First-principles data

[DFT-r2SCAN] Ga4MgY (Immm): width of hyperbolic range = 0.00 eV, mean interband ε2 from 800 to 2500 nm = 39
[DFT-r2SCAN] Y6Ru2Ga (Immm): width of hyperbolic range = 0.00 eV, mean interband ε2 from 800 to 2500 nm = 36
[DFT-r2SCAN] GaZnNi4 (C2/m): width of hyperbolic range = 0.00 eV, mean interband ε2 from 800 to 2500 nm = 33
[DFT-r2SCAN] PtMgY (Pnma): width of hyperbolic range = 0.00 eV, mean interband ε2 from 800 to 2500 nm = 41